Simulation summary

[HSE06] ordered PbZr0.5Ti0.5O3 (R3m), interstitial Ni atom (remark: further charges may be stable): (+/0) CTL above the VBM = 3.79 eV, (+/0) CTL below the CBM = 0.10 eV
[HSE06] Bi5O7(NO3) (pentabismuth heptaoxide nitrate) (P21/c), missing Bi atom, site 4e at 0.3 0.56 0.41: (-/3-) CTL above the VBM = 1.94 eV, (-/3-) CTL below the CBM = 1.97 eV
[HSE06] Ca5Si2N6 (C2/m), native N interstitial (remark: further charges may be stable): (3+/+) CTL above the VBM = 0.00 eV, (3+/+) CTL below the CBM = 3.72 eV, (+/0) CTL above the VBM = 0.74 eV, (+/0) CTL below the CBM = 2.98 eV, (0/-) CTL above the VBM = 1.61 eV, (0/-) CTL below the CBM = 2.11 eV
[HSE06] Nb2MoO8 (P1), W atom occupying a Nb lattice site, site 1a at 0 0 0 (remark: further charges may be stable): (+/0) CTL above the VBM = 2.88 eV, (+/0) CTL below the CBM = 0.41 eV
[HSE06] ordered AgGa0.5Al0.5Te2 (I-4), Si atom occupying a Ga lattice site (remark: further charges may be stable): (+/-) CTL above the VBM = 1.32 eV, (+/-) CTL below the CBM = 0.32 eV
[HSE06] Ca2P2S6 (P21/c), interstitial H (remark: further charges may be stable): (+/-) CTL above the VBM = 2.38 eV, (+/-) CTL below the CBM = 1.85 eV
[r2SCAN with HSE06 band edges] Sr2RhSbO6 (P21/c), Rh antisite on the Sr site: (+/0) CTL above the VBM = 1.33 eV, (+/0) CTL below the CBM = 0.70 eV
[PBE0] monoclinic hafnium(IV) oxide, N–Lu complex (N_O–Lu_Hf) (remark: the host may rearrange around Lu_Hf–N_O(+1)): (+/2-) CTL above the VBM = 2.44 eV